Calculated properties

KMgIrH6 in P312 | r2SCAN shifted to the HSE06 gap with spin–orbit coupling | RI at 589 nm (polarization ⊥ c): 1.87 | refractive index n in the crystallographic c direction at λ = 589 nm: 1.80